DFT results

When ordered Zn<sub>0.2</sub>Hg<sub>0.8</sub>S<sub>0.2</sub>Se<sub>0.8</sub> (Imm2) is calculated with Stillinger-Weber (force field), the bulk modulus is 59 GPa.

We ran r2SCAN meta-GGA on RhNbO<sub>4</sub> (Cmmm) and found that its bulk modulus is 248 GPa.

When Sc2HfNbO (P4/mmm) is calculated with DFT (PBEsol), the bulk modulus is 132 GPa.

When 312 MAX phase Ti<sub>3</sub>SnC<sub>2</sub> is calculated with r2SCAN meta-GGA, the bulk modulus is 170 GPa.